DFT results

With r²SCAN+rVV10, we obtain for the (01-12) surface plane of Sc8C5 in R-3m, No. 166 a specific surface energy of 1.35 J m-2.
Calculations on the (100) surface plane of orthorhombic Sr2Si in Pnma, No. 62 with DFT-r2SCAN yield a specific surface energy of 0.63 J m-2.
Calculations on the (010) surface of Sc2Ir3Al in Cmmm with DFT-PBEsol yield a specific surface energy of 2.12 J m-2.
Calculations on the (041) surface plane of La4Fe6O15 in Cm, No. 8 with DFT-r2SCAN yield a specific surface energy of 1.07 J m-2.
Calculations on the (112) surface plane of CaAlBO4 in Pnma, No. 62 with DFT-r2SCAN (remark: may be polar) yield a specific surface energy of 1.44 J m-2.
Calculations on the (110) surface plane of Mn3Ni24Sn5 in Pm-3m, No. 221 with DFT-r2SCAN yield a specific surface energy of 1.96 J m-2.
Calculations on the (011) surface plane of TiMo3 in Immm, No. 71 with DFT-r2SCAN yield a specific surface energy of 3.03 J m-2.
With DFT-r2SCAN, we obtain for the (010) surface of ScZr2Bi in Cmcm (10.4 Å film) a specific surface energy of 0.74 J m-2.
With DFT-r2SCAN, we obtain for the (001) surface plane of AgCu3O4 in P2/m, No. 10 a specific surface energy of 0.41 J m-2.
Calculations on the (010) surface plane of CdGePAs in Cc, No. 9 (12.4 Å thick) with N12 (remark: doubtful: it includes the strain energy of another functional's geometry) yield a specific surface energy of 0.53 J m-2.
Calculations on the (001) surface plane of AgHg2GaSe4 in I-42m, No. 121 with r²SCAN+rVV10 yield a specific surface energy of 0.25 J m-2.
Calculations on the (110) surface plane of CaY2Ge4O12 in P4/nbm, No. 125 with r²SCAN+rVV10 (remark: may be polar) yield a specific surface energy of 1.71 J m-2.
With DFT-r2SCAN, we obtain for the (411) surface plane of Ti3TaO3N in Amm2, No. 38 a specific surface energy of 1.99 J m-2.
With DFT-r2SCAN, we obtain for the (001) surface plane of Ca2ScRuO6 in P21/c, No. 14 (remark: may be polar) a specific surface energy of 1.36 J m-2.
Calculations on the (105) surface of Hf4TaRu5 in P4/mmm with DFT-r2SCAN yield a specific surface energy of 2.39 J m-2.
Calculations on the (010) surface plane of ordered CdSe1.5S0.5 in Pm, No. 6 with r²SCAN+rVV10 (remark: perhaps lowered by a distortion) yield a specific surface energy of 0.47 J m-2.